DFT results

Formula & Method & Remark & Result \\
\hline
Fd-3m YNi2(100) on Pm-3m Sr3BiN(100), fit 2 & r2SCAN+rVV10 with HSE06 band edges & this method failed a lab check: a barrier's change between two metals on one substrate & E$_c$ − E$_F$ at the interface 0.644 eV \\
TiSi on Si(001) & r2SCAN with HSE06 band edges & this method failed a lab check: a barrier's change between two nitrides or other such compounds on Si or Ge & E$_c$ − E$_F$ at the interface 0.472 eV; E$_F$ − E$_v$ at the interface 0.646 eV \\